Computed values

compound  symmetry  theory  abs(CQ) for S [MHz]  position of the highest-frequency peak in the sulfur NQR spectrum [MHz]
Li2AgCuS2  Ibam  r²SCAN  4.27  2.38